First-principles data

compound, symmetry, case, theory, result
intermetallic ZrNi, Pmma, -, DFT (r2SCAN), small-sphere absorption in water over the 400–700 nm range 13 μm²/μm³; small-sphere absorption in water over the 700–1350 nm range 5.0 μm²/μm³
indium aluminum arsenide In5AlAs6, P3m1, -, PET-OMAD-S (machine-learned potential), E_form -0.22 eV per atom
Na2Be2Ni7ScAl12O36, P3, -, DFT (r2SCAN), volumetric mass density 4.32 g cm⁻³; decomposition energy ΔE_d (compound minus competing phases) 52 meV atom⁻¹; cohesive energy 5.60 eV per atom
ordered In0.8Al0.2As, I-4, "(100)-oriented surface, 4.7 Å film", DFT-PBEsol, surface energy γ 0.89 J m-2